crystal & space group & method & result \\
\hline
Y₃AgZn₂ & P4/mmm, no. 123 & PET-MAD-S 1.6 (machine-learned potential) & unit cell volume 138.6 Å³; number of formula units Z 1 \\
NiFe₅ & P2/m, no. 10 & HSE06 & unit cell volume 74.44 Å³; number of formula units Z 1 \\
YAu₂Cd & Fm-3m, no. 225 & PBEsol & unit cell volume 322.0 Å³; number of atoms in the cell 16; volume per atom 20.12 Å³ \\
CdPuO4 & Cmmm & r2SCAN & unit cell volume (12 atoms) 167.5 Å³; volume per atom 13.96 Å³ \\